Formula  Functional  Remark  Electron barrier from the lower sheet into the upper [eV]
monolayer ZrSe₂ stacked on monolayer PtTe₂  r2SCAN+rVV10 with HSE06 band edges  unreliable, as it has next to no gap  -0.739